Simulation summary

According to r2SCAN with spin–orbit coupling, Ta4Ir5Sb5 (I-4) (remark: The undoped crystal's own electrons and holes change the coefficient by 10 μV/K or more up to 10¹⁸ per cm³ at 900 K, and the second set's often at heavier doping and lower temperature too. Those values hang on the gap, and on giving electrons and holes the same relaxation time. HSE06 gives these bands a gap of 1.53 eV) has a undoped conductivity over relaxation time (a, 600 K) of 0.00019 ×10¹⁸ per Ω m s, a undoped conductivity over relaxation time (a, 900 K) of 0.011 ×10¹⁸ per Ω m s, a undoped conductivity over relaxation time (c, 600 K) of 0.00037 ×10¹⁸ per Ω m s and a undoped conductivity over relaxation time (c, 900 K) of 0.023 ×10¹⁸ per Ω m s. According to r2SCAN with spin–orbit coupling, ordered Hg₀.₅Cd₀.₅Te (Pmn2₁, No. 31) (remark: The undoped crystal's own electrons and holes change the coefficient by 10 μV/K or more up to 10¹⁸ per cm³ at 300 K, up to 10¹⁹ at 600 K and up to 10²⁰ at 900 K, and the second set's often at heavier doping and lower temperature too. Those values, of which some even have their sign reversed, hang on the gap, and on giving electrons and holes the same relaxation time. r2SCAN usually makes a gap too narrow. HSE06 gives these bands a gap of 0.45 eV) has a undoped conductivity over relaxation time (c, 300 K) of 0.082 ×10¹⁸ per Ω m s, a undoped conductivity over relaxation time (c, 600 K) of 0.54 ×10¹⁸ per Ω m s and a undoped conductivity over relaxation time (c, 900 K) of 1.3 ×10¹⁸ per Ω m s. According to r2SCAN with spin–orbit coupling, K4 P3 (Cmcm, No. 63) (remark: The undoped crystal's own electrons and holes change the coefficient by 10 μV/K or more up to 10²¹ per cm³ at 300 K, up to 10²¹ at 600 K and up to 10²¹ at 900 K, and the second set's often at heavier doping and lower temperature too. Those values, of which some even have their sign reversed, hang on the overlap, and on giving electrons and holes the same relaxation time. r2SCAN can close a real gap. HSE06 gives these bands no gap) has a undoped conductivity over relaxation time (300 K) of 39 ×10¹⁸ per Ω m s, a undoped conductivity over relaxation time (600 K) of 38 ×10¹⁸ per Ω m s and a undoped conductivity over relaxation time (900 K) of 38 ×10¹⁸ per Ω m s. According to r2SCAN with spin–orbit coupling, molybdenum disulphide (P6₃/mmc, No. 194) has a undoped conductivity over relaxation time (a, 900 K) of 0.0040 ×10¹⁸ per Ω m s. According to r2SCAN with spin–orbit coupling, Al1 Ba1 Bi1 S4 (P2₁/m, No. 11) has a undoped conductivity over relaxation time (900 K) of 0.00011 ×10¹⁸ per Ω m s. According to r2SCAN with spin–orbit coupling, AgGaOS (P21/c) (remark: The undoped crystal's own electrons and holes change the coefficient by 10 μV/K or more up to 10¹⁸ per cm³ at 900 K, and the second set's often at heavier doping and lower temperature too. Those values hang on the gap, and on giving electrons and holes the same relaxation time. r2SCAN usually makes a gap too narrow. HSE06 gives these bands a gap of 1.91 eV) has a undoped conductivity over relaxation time (900 K) of 0.0064 ×10¹⁸ per Ω m s. According to HSE06 with spin–orbit coupling, As4 Ba2 Ca1 Ga2 (C2/m, No. 12) has a undoped conductivity over relaxation time (300 K) of 0.00015 ×10¹⁸ per Ω m s, a undoped conductivity over relaxation time (600 K) of 0.069 ×10¹⁸ per Ω m s and a undoped conductivity over relaxation time (900 K) of 0.68 ×10¹⁸ per Ω m s. At the r2SCAN with spin–orbit coupling level, Ag2Te (P212121) (remark: The undoped crystal's own electrons and holes change the coefficient by 10 μV/K or more up to 10²⁰ per cm³ at 300 K, up to 10²⁰ at 600 K and up to 10²⁰ at 900 K, and the second set's often at heavier doping and lower temperature too. Those values, of which some even have their sign reversed, hang on the overlap, and on giving electrons and holes the same relaxation time. r2SCAN can close a real gap. HSE06 gives these bands no gap) shows a undoped conductivity over relaxation time (a, 300 K) of 4.3 ×10¹⁸ per Ω m s, a undoped conductivity over relaxation time (a, 600 K) of 5.1 ×10¹⁸ per Ω m s, a undoped conductivity over relaxation time (a, 900 K) of 6.3 ×10¹⁸ per Ω m s, a undoped conductivity over relaxation time (b, 300 K) of 6.6 ×10¹⁸ per Ω m s, a undoped conductivity over relaxation time (b, 600 K) of 7.7 ×10¹⁸ per Ω m s and a undoped conductivity over relaxation time (b, 900 K) of 9.6 ×10¹⁸ per Ω m s. According to r2SCAN with spin–orbit coupling, CZTS (P4̄2c, No. 112) (remark: The undoped crystal's own electrons and holes change the coefficient by 10 μV/K or more up to 10¹⁸ per cm³ at 600 K and up to 10¹⁹ at 900 K, and the second set's often at heavier doping and lower temperature too. Those values, of which some even have their sign reversed, hang on the gap, and on giving electrons and holes the same relaxation time. r2SCAN usually makes a gap too narrow. HSE06 gives these bands a gap of 1.28 eV) has a undoped conductivity over relaxation time (300 K) of 0.00023 ×10¹⁸ per Ω m s, a undoped conductivity over relaxation time (600 K) of 0.057 ×10¹⁸ per Ω m s and a undoped conductivity over relaxation time (900 K) of 0.44 ×10¹⁸ per Ω m s. At the r2SCAN with spin–orbit coupling level, α-magnesium bismuthide (P3̄m1, No. 164) (remark: The undoped crystal's own electrons and holes change the coefficient by 10 μV/K or more up to 10²⁰ per cm³ at 300 K, up to 10²⁰ at 600 K and up to 10²⁰ at 900 K, and the second set's often at heavier doping and lower temperature too. Those values, of which some even have their sign reversed, hang on the overlap, and on giving electrons and holes the same relaxation time. r2SCAN can close a real gap. HSE06 gives these bands no gap) shows a undoped conductivity over relaxation time (300 K) of 14 ×10¹⁸ per Ω m s, a undoped conductivity over relaxation time (600 K) of 17 ×10¹⁸ per Ω m s and a undoped conductivity over relaxation time (900 K) of 22 ×10¹⁸ per Ω m s. According to r2SCAN with spin–orbit coupling, rock-salt scandium bismuthide (Fm3̄m, No. 225) (remark: The undoped crystal's own electrons and holes change the coefficient by 10 μV/K or more up to 10²¹ per cm³ at 300 K, up to 10²¹ at 600 K and up to 10²¹ at 900 K, and the second set's often at heavier doping and lower temperature too. Those values, of which some even have their sign reversed, hang on the overlap, and on giving electrons and holes the same relaxation time. r2SCAN can close a real gap. HSE06 gives these bands no gap) has a undoped conductivity over relaxation time (300 K) of 140 ×10¹⁸ per Ω m s, a undoped conductivity over relaxation time (600 K) of 140 ×10¹⁸ per Ω m s and a undoped conductivity over relaxation time (900 K) of 140 ×10¹⁸ per Ω m s. At the r2SCAN with spin–orbit coupling level, tetragonal cesium lead bromide shows a undoped conductivity over relaxation time (a, 600 K) of 3.5e-05 ×10¹⁸ per Ω m s, a undoped conductivity over relaxation time (a, 900 K) of 0.0022 ×10¹⁸ per Ω m s, a undoped conductivity over relaxation time (c, 600 K) of 5.1e-05 ×10¹⁸ per Ω m s and a undoped conductivity over relaxation time (c, 900 K) of 0.0033 ×10¹⁸ per Ω m s. According to HSE06 with spin–orbit coupling, LaAs2P3 (P21/m) has a undoped conductivity over relaxation time (300 K) of 0.31 ×10¹⁸ per Ω m s, a undoped conductivity over relaxation time (600 K) of 2.1 ×10¹⁸ per Ω m s and a undoped conductivity over relaxation time (900 K) of 5.0 ×10¹⁸ per Ω m s. According to r2SCAN with spin–orbit coupling, In2 S1 Te2 (C2/m, No. 12) has a undoped conductivity over relaxation time (900 K) of 0.0012 ×10¹⁸ per Ω m s. According to HSE06 with spin–orbit coupling, Ag2 S3 Sn1 Te1 Zn1 (Cm, No. 8) has a undoped conductivity over relaxation time (best conducting, 600 K) of 0.0015 ×10¹⁸ per Ω m s, a undoped conductivity over relaxation time (best conducting, 900 K) of 0.047 ×10¹⁸ per Ω m s, a undoped conductivity over relaxation time (second, 600 K) of 0.0011 ×10¹⁸ per Ω m s, a undoped conductivity over relaxation time (second, 900 K) of 0.035 ×10¹⁸ per Ω m s, a undoped conductivity over relaxation time (third, 600 K) of 0.00096 ×10¹⁸ per Ω m s and a undoped conductivity over relaxation time (third, 900 K) of 0.029 ×10¹⁸ per Ω m s. At the r2SCAN with spin–orbit coupling level, pyrite-type platinum diarsenide (remark: The undoped crystal's own electrons and holes change the coefficient by 10 μV/K or more up to 10¹⁹ per cm³ at 600 K and up to 10¹⁹ at 900 K, and the second set's often at heavier doping and lower temperature too. Those values hang on the gap, and on giving electrons and holes the same relaxation time. r2SCAN usually makes a gap too narrow. HSE06 gives these bands a gap of 0.64 eV) shows a undoped conductivity over relaxation time (300 K) of 0.0027 ×10¹⁸ per Ω m s, a undoped conductivity over relaxation time (600 K) of 0.30 ×10¹⁸ per Ω m s and a undoped conductivity over relaxation time (900 K) of 1.8 ×10¹⁸ per Ω m s. At the HSE06 with spin–orbit coupling level, S2 Sb2 Se1 (C2/m, No. 12) shows a undoped conductivity over relaxation time (best conducting, 900 K) of 0.0033 ×10¹⁸ per Ω m s, a undoped conductivity over relaxation time (second, 900 K) of 0.0021 ×10¹⁸ per Ω m s and a undoped conductivity over relaxation time (third, 900 K) of 0.0010 ×10¹⁸ per Ω m s. According to HSE06, SmH3 (P-3c1) has a undoped conductivity over relaxation time (a, 300 K) of 0.00023 ×10¹⁸ per Ω m s, a undoped conductivity over relaxation time (a, 600 K) of 0.039 ×10¹⁸ per Ω m s, a undoped conductivity over relaxation time (a, 900 K) of 0.28 ×10¹⁸ per Ω m s, a undoped conductivity over relaxation time (c, 300 K) of 0.00024 ×10¹⁸ per Ω m s, a undoped conductivity over relaxation time (c, 600 K) of 0.041 ×10¹⁸ per Ω m s and a undoped conductivity over relaxation time (c, 900 K) of 0.29 ×10¹⁸ per Ω m s. According to r2SCAN with spin–orbit coupling, Cd1 Ge1 In2 N4 (I4̄2m, No. 121) (remark: The undoped crystal's own electrons and holes change the coefficient by 10 μV/K or more up to 10¹⁹ per cm³ at 600 K and up to 10²⁰ at 900 K, and the second set's often at heavier doping and lower temperature too. Those values, of which some even have their sign reversed, hang on the gap, and on giving electrons and holes the same relaxation time. r2SCAN usually makes a gap too narrow. HSE06 gives these bands a gap of 1.16 eV) has a undoped conductivity over relaxation time (300 K) of 0.00031 ×10¹⁸ per Ω m s, a undoped conductivity over relaxation time (600 K) of 0.099 ×10¹⁸ per Ω m s and a undoped conductivity over relaxation time (900 K) of 0.75 ×10¹⁸ per Ω m s. At the r2SCAN with spin–orbit coupling level, ordered Mg₀.₅Cd₀.₅O (Cm, No. 8) shows a undoped conductivity over relaxation time (best conducting, 900 K) of 0.0017 ×10¹⁸ per Ω m s, a undoped conductivity over relaxation time (second, 900 K) of 0.0014 ×10¹⁸ per Ω m s and a undoped conductivity over relaxation time (third, 900 K) of 0.0012 ×10¹⁸ per Ω m s. At the HSE06 level, beta′-arsenic tritelluride shows a undoped conductivity over relaxation time (best conducting, 300 K) of 2.7e-05 ×10¹⁸ per Ω m s, a undoped conductivity over relaxation time (best conducting, 600 K) of 0.038 ×10¹⁸ per Ω m s, a undoped conductivity over relaxation time (best conducting, 900 K) of 0.56 ×10¹⁸ per Ω m s, a undoped conductivity over relaxation time (second, 300 K) of 2.5e-05 ×10¹⁸ per Ω m s, a undoped conductivity over relaxation time (second, 600 K) of 0.032 ×10¹⁸ per Ω m s and a undoped conductivity over relaxation time (second, 900 K) of 0.45 ×10¹⁸ per Ω m s. At the HSE06 with spin–orbit coupling level, hexagonal zirconium monoxide shows a undoped conductivity over relaxation time (300 K) of 4.2 ×10¹⁸ per Ω m s, a undoped conductivity over relaxation time (600 K) of 6.1 ×10¹⁸ per Ω m s and a undoped conductivity over relaxation time (900 K) of 8.3 ×10¹⁸ per Ω m s. At the r2SCAN with spin–orbit coupling level, Ag2 Be1 Se4 Sn1 (I4̄2m, No. 121) (remark: The undoped crystal's own electrons and holes change the coefficient by 10 μV/K or more up to 10¹⁸ per cm³ at 300 K, up to 10¹⁹ at 600 K and up to 10²⁰ at 900 K, and the second set's often at heavier doping and lower temperature too. Those values, of which some even have their sign reversed, hang on the gap, and on giving electrons and holes the same relaxation time. r2SCAN usually makes a gap too narrow. HSE06 gives these bands a gap of 0.64 eV) shows a undoped conductivity over relaxation time (300 K) of 0.068 ×10¹⁸ per Ω m s, a undoped conductivity over relaxation time (600 K) of 0.77 ×10¹⁸ per Ω m s and a undoped conductivity over relaxation time (900 K) of 2.3 ×10¹⁸ per Ω m s. At the HSE06 with spin–orbit coupling level, AuS (C2/m) shows a undoped conductivity over relaxation time (best conducting, 600 K) of 0.00093 ×10¹⁸ per Ω m s, a undoped conductivity over relaxation time (best conducting, 900 K) of 0.041 ×10¹⁸ per Ω m s, a undoped conductivity over relaxation time (second, 600 K) of 0.00078 ×10¹⁸ per Ω m s, a undoped conductivity over relaxation time (second, 900 K) of 0.036 ×10¹⁸ per Ω m s, a undoped conductivity over relaxation time (third, 600 K) of 0.00016 ×10¹⁸ per Ω m s and a undoped conductivity over relaxation time (third, 900 K) of 0.0090 ×10¹⁸ per Ω m s.